| Formula | Symmetry | Theory | Result |
|---|---|---|---|
| monoclinic (NH4)2Mn(SO4)F3 | P2_1/c, #14 | r²SCAN+U+rVV10 | sulfur 3p occupation number per atom 1.2; centroid of the occupied S 3p PDOS (E_VBM = 0) -6.70 eV; oxygen 2p occupation number per atom 4.9; centroid of the occupied O 2p PDOS (E_VBM = 0) -3.45 eV; fluorine 2p occupation number per atom 5.7; centroid of the occupied F 2p PDOS (E_VBM = 0) -3.47 eV |
| KAu4In2 | I4/mcm | r²SCAN | potassium 3p occupation number per atom 6.0; E_F-referenced center of mass of the occupied K 3p partial DOS -14.79 eV; gold 5d occupation number per atom 9.7; E_F-referenced center of mass of the occupied Au 5d partial DOS -4.61 eV; indium 5s occupation number per atom 1.4; E_F-referenced center of mass of the occupied In 5s partial DOS -5.77 eV |
| monoclinic Bi2SnS4 | C2/m, #12 | r²SCAN+rVV10 | sulfur 3p occupation number per atom 4.7; centroid of the occupied S 3p PDOS (E_VBM = 0) -3.08 eV |
| hexagonal Y6RhBi2 | P-62m, #189 | r²SCAN+rVV10 | bismuth 6p occupation number per atom 3.8; E_F-referenced center of mass of the occupied Bi 6p partial DOS -3.10 eV |
| orthorhombic Ca7SiN6 | Pbcn, #60 | r²SCAN | silicon 3p occupation number per atom 1.1; centroid of the occupied Si 3p PDOS (E_VBM = 0) -3.29 eV; nitrogen 2p occupation number per atom 4.8; centroid of the occupied N 2p PDOS (E_VBM = 0) -1.26 eV |
| triclinic Mn2Ti3V(PO4)6 | P1, #1 | r²SCAN+U | manganese 3d occupation number per atom 5.1; centroid of the occupied Mn 3d PDOS (E_VBM = 0) -4.01 eV; titanium 3d occupation number per atom 1.9; centroid of the occupied Ti 3d PDOS (E_VBM = 0) -5.63 eV; vanadium 3d occupation number per atom 3.0; centroid of the occupied V 3d PDOS (E_VBM = 0) -3.13 eV |
| triclinic C10H10CuN2O4 | P-1, #2 | r²SCAN+rVV10 | carbon 2p occupation number per atom 2.4; centroid of the occupied C 2p PDOS (E_VBM = 0) -5.60 eV; oxygen 2p occupation number per atom 4.7; centroid of the occupied O 2p PDOS (E_VBM = 0) -4.23 eV |
| monoclinic Ba8PdPt4 | Cm, #8 | r²SCAN | barium 5p occupation number per atom 6.0; E_F-referenced center of mass of the occupied Ba 5p partial DOS -14.12 eV; palladium 4d occupation number per atom 9.7; E_F-referenced center of mass of the occupied Pd 4d partial DOS -2.46 eV; platinum 5d occupation number per atom 9.5; E_F-referenced center of mass of the occupied Pt 5d partial DOS -2.86 eV |
| Tl3AgPu2Se6 | C2/m | r²SCAN+rVV10 | plutonium 5f occupation number per atom 5.1; centroid of the occupied Pu 5f PDOS (E_VBM = 0) -1.14 eV; selenium 4p occupation number per atom 4.4; centroid of the occupied Se 4p PDOS (E_VBM = 0) -2.07 eV |
| orthorhombic Sr4AgSn8 | Pmm2, #25 | r²SCAN | silver 4d occupation number per atom 9.8; E_F-referenced center of mass of the occupied Ag 4d partial DOS -5.24 eV; tin 5s occupation number per atom 1.6; E_F-referenced center of mass of the occupied Sn 5s partial DOS -6.97 eV; tin 5p occupation number per atom 3.1; E_F-referenced center of mass of the occupied Sn 5p partial DOS -2.01 eV |
| rhombohedral K2TlYF6 | R3, #146 | r²SCAN | potassium 3p occupation number per atom 6.0; centroid of the occupied K 3p PDOS (E_VBM = 0) -10.84 eV; thallium 6s occupation number per atom 1.9; centroid of the occupied Tl 6s PDOS (E_VBM = 0) -1.83 eV; thallium 6p occupation number per atom 0.4; centroid of the occupied Tl 6p PDOS (E_VBM = 0) -2.62 eV |
| Mg3TeO6 | R3 | r²SCAN | tellurium 5s occupation number per atom 0.7; centroid of the occupied Te 5s PDOS (E_VBM = 0) -8.79 eV; tellurium 5p occupation number per atom 1.2; centroid of the occupied Te 5p PDOS (E_VBM = 0) -4.87 eV; oxygen 2p occupation number per atom 5.3; centroid of the occupied O 2p PDOS (E_VBM = 0) -1.86 eV |
| tetragonal Ti4CoBi2 | I4/mcm, #140 | r²SCAN | titanium 3d occupation number per atom 2.9; E_F-referenced center of mass of the occupied Ti 3d partial DOS -1.57 eV; cobalt 3d occupation number per atom 7.8; E_F-referenced center of mass of the occupied Co 3d partial DOS -2.34 eV; bismuth 6s occupation number per atom 1.7; E_F-referenced center of mass of the occupied Bi 6s partial DOS -11.33 eV |
| monoclinic RbFePaO5 | C2/c, #15 | r²SCAN+U | protactinium 5f occupation number per atom 1.5; centroid of the occupied Pa 5f PDOS (E_VBM = 0) -1.89 eV; oxygen 2p occupation number per atom 4.8; centroid of the occupied O 2p PDOS (E_VBM = 0) -2.09 eV |
| orthorhombic CaCo5Si3 | Cmcm, #63 | r²SCAN | cobalt 3d occupation number per atom 7.9; E_F-referenced center of mass of the occupied Co 3d partial DOS -2.47 eV; silicon 3p occupation number per atom 3.2; E_F-referenced center of mass of the occupied Si 3p partial DOS -3.85 eV |
| monoclinic ScNb5Ru6 | P2/m, #10 | r²SCAN | scandium 3d occupation number per atom 1.8; E_F-referenced center of mass of the occupied Sc 3d partial DOS -2.84 eV; niobium 4d occupation number per atom 4.0; E_F-referenced center of mass of the occupied Nb 4d partial DOS -3.13 eV; ruthenium 4d occupation number per atom 7.3; E_F-referenced center of mass of the occupied Ru 4d partial DOS -3.08 eV |